Simulation summary

Crystal & Symmetry & experimental value & Functional & Result \\
\hline
ordered Ba0.5Ca0.5Mg5 & Pmmm, #47 & - & DFT (r2SCAN) & hull distance 44 meV/atom; cohesive energy 1.81 eV/atom; DOS at EF 0.58 per eV per atom; unrenormalized Sommerfeld coefficient γ0 8.16 mJ/(mol K²); crystal density 2.08 g/cc \\
Pt6 V1 W1 & P-6m2, #187 & - & DFT (r2SCAN) & hull distance 35 meV/atom; cohesive energy 6.22 eV/atom; DOS at EF 0.54 per eV per atom; unrenormalized Sommerfeld coefficient γ0 10.16 mJ/(mol K²); crystal density 19.38 g/cc; heat of formation with spin-orbit effects included -0.360 eV/atom \\
Fe3 Pt1 Ta2 & P6_3/mmc, #194 & - & DFT (r2SCAN) & hull distance 57 meV/atom; cohesive energy 6.15 eV/atom; DOS at EF 0.97 per eV per atom; unrenormalized Sommerfeld coefficient γ0 13.68 mJ/(mol K²); crystal density 14.05 g/cc; heat of formation with spin-orbit effects included -0.226 eV/atom \\
Ga2 Sr1 Zn1 & Pnma, #62 & - & DFT (r2SCAN) & hull distance 45 meV/atom; cohesive energy 2.68 eV/atom; DOS at EF 0.37 per eV per atom; unrenormalized Sommerfeld coefficient γ0 3.52 mJ/(mol K²); crystal density 5.44 g/cc \\
HfMnPt2 & P4/mmm & - & DFT (r2SCAN) & hull distance 67 meV/atom; cohesive energy 6.16 eV/atom; DOS at EF 0.44 per eV per atom; unrenormalized Sommerfeld coefficient γ0 4.12 mJ/(mol K²); crystal density 15.61 g/cc; heat of formation with spin-orbit effects included -0.906 eV/atom \\
AuIn2 & C2/m & AuIn2 (Fm-3m): Sommerfeld coefficient 3.15 mJ/(mol K²), density 10.3 g/cm³, formation enthalpy -18 kcal/mol (298.15 K) & DFT (r2SCAN) & hull distance 87 meV/atom; cohesive energy 2.97 eV/atom; DOS at EF 0.31 per eV per atom; unrenormalized Sommerfeld coefficient γ0 2.22 mJ/(mol K²); crystal density 10.26 g/cc; heat of formation with spin-orbit effects included -0.236 eV/atom \\
Ca4 Ga2 Sn5 & P2/m, #10 & - & DFT (r2SCAN) & hull distance 55 meV/atom; cohesive energy 3.31 eV/atom; DOS at EF 0.27 per eV per atom; unrenormalized Sommerfeld coefficient γ0 7.0 mJ/(mol K²); crystal density 4.88 g/cc; heat of formation with spin-orbit effects included -0.557 eV/atom \\
MgTiNiPt & F-43m & - & DFT (r2SCAN) & hull distance 71 meV/atom; cohesive energy 4.82 eV/atom; DOS at EF 0.30 per eV per atom; unrenormalized Sommerfeld coefficient γ0 2.88 mJ/(mol K²); crystal density 9.30 g/cc; heat of formation with spin-orbit effects included -0.634 eV/atom \\
Sc1 Zr4 & Imma, #74 & - & DFT (r2SCAN) & hull distance 50 meV/atom; cohesive energy 5.33 eV/atom; DOS at EF 0.86 per eV per atom; unrenormalized Sommerfeld coefficient γ0 10.10 mJ/(mol K²); crystal density 5.82 g/cc \\
Zr5RuRh2 & Pbam & - & DFT (r2SCAN) & hull distance 80 meV/atom; cohesive energy 6.25 eV/atom; DOS at EF 0.82 per eV per atom; unrenormalized Sommerfeld coefficient γ0 15.52 mJ/(mol K²); crystal density 8.47 g/cc \\
Ni5 Te1 & C2/m, #12 & - & DFT (r2SCAN) & hull distance 156 meV/atom; cohesive energy 4.17 eV/atom; DOS at EF 0.93 per eV per atom; unrenormalized Sommerfeld coefficient γ0 13.14 mJ/(mol K²); crystal density 9.77 g/cc; heat of formation with spin-orbit effects included 0.094 eV/atom \\
In1 Te4 Y2 & Fd-3m, #227 & - & r²SCAN+rVV10 & hull distance 81 meV/atom; cohesive energy 4.30 eV/atom; DOS at EF 0.36 per eV per atom; unrenormalized Sommerfeld coefficient γ0 5.88 mJ/(mol K²); crystal density 5.28 g/cc; heat of formation with spin-orbit effects included -1.239 eV/atom \\
Ni2 Sn2 Y1 & P4/nmm, #129 & - & DFT (r2SCAN) & hull distance 14 meV/atom; cohesive energy 4.49 eV/atom; DOS at EF 0.50 per eV per atom; unrenormalized Sommerfeld coefficient γ0 5.85 mJ/(mol K²); crystal density 7.72 g/cc; heat of formation with spin-orbit effects included -0.503 eV/atom \\
Ni2 Pd5 & I4/mmm, #139 & - & DFT (r2SCAN) & hull distance 27 meV/atom; cohesive energy 4.25 eV/atom; DOS at EF 1.09 per eV per atom; unrenormalized Sommerfeld coefficient γ0 17.92 mJ/(mol K²); crystal density 11.21 g/cc \\
C2 Ce6 Cl3 N1 & C2/m, #12 & - & DFT (r2SCAN) & hull distance 0.0 meV/atom; cohesive energy 5.42 eV/atom; DOS at EF 0.77 per eV per atom; unrenormalized Sommerfeld coefficient γ0 21.7 mJ/(mol K²); crystal density 6.35 g/cc \\
As5 P1 Y6 & C2/m, #12 & - & DFT (r2SCAN) & hull distance 2 meV/atom; cohesive energy 5.36 eV/atom; DOS at EF 0.08 per eV per atom; unrenormalized Sommerfeld coefficient γ0 2.2 mJ/(mol K²); crystal density 5.32 g/cc \\